Calculated properties

tetragonal TlAlSb$_2$ in P-4m2, tetragonal | MACE-MPA-0+D3(BJ) (machine-learned potential) | unit cell volume (4 atoms): 130.2 Å³
alpha-W | r2SCAN | unit cell volume: 31.82 Å³ | number of atoms in the cell: 2 | volume per atom: 15.91 Å³
Ag2In2SeTe3 in C2 | PBEsol | unit cell volume: 504.1 Å³ | number of formula units Z: 2
monoclinic Cs4I13OsPr6 in C2/m | r2SCAN+rVV10 | unit cell volume (Z = 2): 2137 Å³
orthorhombic RbAuTe in Pmma, orthorhombic | r2SCAN+rVV10 | unit cell volume (Z = 2): 212.5 Å³
trigonal SrZn$_2$N$_2$ in P-3m1, trigonal | PBEsol | unit cell volume: 66.25 Å³ | number of formula units Z: 1 | volume per atom: 13.25 Å³
monoclinic ordered SnS$_{0.5}$Se$_{0.5}$ in Cm, monoclinic | PET-MAD-S 1.6 (machine-learned potential) | unit cell volume: 214.4 Å³ | number of atoms in the cell: 8
cubic TaMnCoGa in F-43m, cubic | r2SCAN | unit cell volume (Z = 4): 204.8 Å³ | volume per atom: 12.80 Å³
tetragonal Ba$_2$SnPbO$_6$ in P4/mmm, tetragonal | PBE+D3 | unit cell volume (Z = 1): 154.6 Å³
CsCl-type SbIn | r2SCAN | unit cell volume: 53.90 Å³ | number of formula units Z: 1 | volume per atom: 26.95 Å³
monoclinic HSbS$_2$ in C2/m, monoclinic | PET-OMat-S+D3(BJ) (machine-learned potential) | unit cell volume (Z = 4): 324.4 Å³
orthorhombic EuRu$_2$Ga$_{10}$ in Cmcm, orthorhombic | PBE+U | unit cell volume (52 atoms): 899.6 Å³
Na2Sr(SO4)2 in R-3m | r2SCAN | unit cell volume (hexagonal axes, Z = 3): 475.0 Å³
cubic LiSr$_2$CoH$_6$ in Fm-3m, cubic | r2SCAN+rVV10 | unit cell volume: 417.6 Å³ | number of atoms in the cell: 40
PtAg5 in P-62m | EAM (force field) | unit cell volume (Z = 1): 98.01 Å³
trigonal Ca$_3$SiS in P3m1, trigonal | rev-vdW-DF2 | unit cell volume: 137.2 Å³ | number of formula units Z: 1
rutile MgF$_2$ | optB88-vdW | unit cell volume: 67.08 Å³ | number of atoms in the cell: 6 | volume per atom: 11.18 Å³
orthorhombic Ni$_3$Ag$_3$Sn$_2$ in Pmm2, orthorhombic | PBEsol | unit cell volume: 121.9 Å³ | number of atoms in the cell: 8
GdCoSi in P4/nmm | r2SCAN | unit cell volume (6 atoms): 106.2 Å³ | volume per atom: 17.70 Å³
GeSi3O8 in P3m1 | PBEsol | unit cell volume: 215.9 Å³ | number of formula units Z: 1 | volume per atom: 18.00 Å³
trigonal MnFe$_2$Ni$_9$ in P-3m1, trigonal | SevenNet-0 (machine-learned potential) | unit cell volume: 133.5 Å³ | number of atoms in the cell: 12
tetragonal TiV$_2$H$_6$ in I4/mmm, tetragonal | PBEsol | unit cell volume (Z = 2): 113.6 Å³
trigonal ZrP$_2$O$_6$H$_2$ in P-3m1, trigonal | rev-vdW-DF2 | unit cell volume: 139.3 Å³ | number of formula units Z: 1
HfZr2N in Immm | PBEsol | unit cell volume: 140.9 Å³ | number of formula units Z: 2
monoclinic NiCoO(AsO$_4$) in C2/c, monoclinic | r2SCAN+U | unit cell volume: 357.8 Å³ | number of atoms in the cell: 32 | volume per atom: 11.18 Å³
orthorhombic BaAuGa in Pnma, orthorhombic | r2SCAN | unit cell volume: 310.6 Å³ | number of atoms in the cell: 12
cubic GaTi$_4$Se$_8$ in F-43m, cubic | r2SCAN | unit cell volume: 1155 Å³ | number of atoms in the cell: 52 | volume per atom: 22.22 Å³
trigonal Ti$_2$WCo$_9$ in P-3m1, trigonal | r2SCAN | unit cell volume (12 atoms): 136.8 Å³
orthorhombic Ra$_2$BiI in Amm2, orthorhombic | r2SCAN+rVV10 | unit cell volume: 363.7 Å³ | number of formula units Z: 2
SnSi7C8 in P3m1 | SevenNet-0 (machine-learned potential) | unit cell volume: 179.3 Å³ | number of atoms in the cell: 16
Ti3Ru in P4/mmm | SCAN | unit cell volume: 62.48 Å³ | number of formula units Z: 1
hexagonal Ca$_2$AuAl$_3$ in P6$_3$/mmc, hexagonal | r2SCAN | unit cell volume: 245.6 Å³ | number of formula units Z: 2 | volume per atom: 20.47 Å³